DFT results

When SnNbSe2 in P63/mmc is calculated with r²SCAN, the position of the reflectivity dip is 530 nm and the reflectance at the dip is 39 %. When Sn2AsSe in I41/amd is calculated with r2SCAN+rVV10, the average Bader volume of Sn is 22.5 Å³, the average Bader volume of As is 26.5 Å³ and the average Bader volume of Se is 28.5 Å³. When FeTa2Se5 in Cmcm is calculated with r2SCAN+rVV10, the partial DOS of Fe 3d states at E_F per eV and Fe atom is 0.14, the partial DOS of Ta 5d states at E_F per eV and Ta atom is 0.13 and the partial DOS of Se 4p states at E_F per eV and Se atom is 0.052. When MgAl6O10 in Cm is calculated with HSE, the calculated E_gap with SO coupling is 5.54 eV. We ran HSE06 with spin-orbit coupling where it matters, at 300 K on Ga4SnSb2Te in I-42m and found that its m*_DOS,e (HSE06) is 0.04 mₑ. We ran r²SCAN on CaBiCuS3 in P21/m and found that its highest infrared-active longitudinal optical mode frequency is 289 cm-1. We ran r2SCAN+D3(BJ) on Ga4BrCl3 in Cm (remark: doubtful: it relaxed to a cell whose proportions differ from the given one's by over 8%) and found that its volume per atom is 26.5 A^3/atom. We ran r²SCAN on ZrAuIn in F-43m and found that its vibrational free energy at 50 K is 25 meV per atom, its vibrational free energy at 100 K is 20 meV per atom, its vibrational free energy at 200 K is -2 meV per atom, its vibrational free energy at 298 K is -36 meV per atom, its vibrational free energy at 600 K is -184 meV per atom and its vibrational free energy at 1000 K is -439 meV per atom. When Cs2SeCl6 in Fm-3m (temperature: 300 K) is calculated with r2SCAN+rVV10, the median free path of the heat carriers is 8.5 nm, the median phonon group velocity (heat-carrying modes) is 1.6 km s⁻¹ and the median heat-carrier lifetime is 5.0 ps. We ran HSE on sulfur replacing oxygen (S(O)) in Ga–O glass (40 at.% Ga and 60 at.% O) (site-averaged) (remark: this method missed its lab check; a learned potential made the glass; only 2 of 6 sites gave a value) and found that its E_vert(+1→+2) referenced to the valence band maximum is 0.10 eV and its vertical (Franck–Condon) +1 → +2 transition level below the CBM is 3.67 eV. We ran r²SCAN on SbInO3 in R3c and found that its volume per atom is 15.8 A^3/atom. When Cs2RbCrH6 in Fm-3m is calculated with r²SCAN, the volume per atom is 18.6 A^3/atom. When Sc2VO4(AsO4) in I-4m2 is calculated with r²SCAN, the volume per atom is 11.6 A^3/atom. We ran r²SCAN on SrAg2Zn3 in P6/mmm and found that its interband part of Im ε(ω) at a photon energy of 0.5 eV is 59, its interband part of Im ε(ω) at a photon energy of 0.75 eV is 36, its interband part of Im ε(ω) at a photon energy of 1 eV is 26, its interband part of Im ε(ω) at a photon energy of 1.25 eV is 18, its interband part of Im ε(ω) at a photon energy of 1.5 eV is 12 and its interband part of Im ε(ω) at a photon energy of 2 eV is 11. We ran PBEsol+SOC on La6Sn3O2 in I4/mmm and found that its TCR at 300 K is 0.36 % per K, its volume resistivity at 77 K is 14 micro-ohm cm, its 8 nm wire resistivity at 300 K along the best of three axes is 79 micro-ohm cm, its electronic mean free path λ at T = 300 K weighted by contribution to the current is 5.3 nm, its transport relaxation time τ_tr (Drude model, 300 K) is 14 fs and its electronic thermal conductivity from the Wiedemann–Franz law at 300 K is 9.4 W/(m·K). When Tb on Cd's site in MgCdTe2 in Pmc21 (in the growth that favours it most) is calculated with r2SCAN+rVV10 with HSE06 band edges, the formation energy (charge +1, Fermi level at VBM) is -0.25 eV and the formation energy (charge -1, Fermi level at VBM) is 4.10 eV. When Nb(110) deposited on Ti-terminated PbTiO3(100) is calculated with r2SCAN+rVV10 with HSE06 band edges, the electron injection barrier is 0.20 eV. We ran r²SCAN on La2NiAl in R3m and found that its density of states at the Fermi level is 1.02 per eV per atom. We ran r2SCAN+rVV10 on La6RuSe5 in C2/m and found that its density of states at the Fermi level is 0.76 per eV per atom. When LaRu2Zn2C in P4/mmm is calculated with r²SCAN, the interband part of Im ε(ω) at a photon energy of 0.5 eV is 23, the interband part of Im ε(ω) at a photon energy of 0.75 eV is 34, the interband part of Im ε(ω) at a photon energy of 1 eV is 34, the interband part of Im ε(ω) at a photon energy of 1.25 eV is 30, the interband part of Im ε(ω) at a photon energy of 1.5 eV is 21 and the interband part of Im ε(ω) at a photon energy of 2 eV is 16. When Bi3Ru3O11 in Pn-3 is calculated with r²SCAN, the intraband plasma frequency is 0.79 eV, the root-mean-square Fermi velocity is 1.14 ×10⁵ m/s, the product of electrical resistivity ρ and carrier mean free path λ is 102 ×10⁻¹⁶ Ω m² and the current spin polarization is 36 %. When interstitial Se in Zn4Te3Se in P-43m (in the growth that favours it most) is calculated with r2SCAN+rVV10 with HSE06 band edges, the formation energy (charge +2, Fermi level at VBM) is 2.49 eV, the formation energy (charge +1, Fermi level at VBM) is 2.17 eV, the formation energy (charge 0, Fermi level at VBM) is 2.14 eV and the formation energy (charge -2, Fermi level at VBM) is 6.56 eV. We ran r²SCAN on Ta3V7Si6 in P-62m and found that its density of states at the Fermi level is 0.54 per eV per atom. When Sc2Pd3Sn2 in R3m is calculated with r2SCAN+D3(BJ), the volume per atom is 18.8 A^3/atom.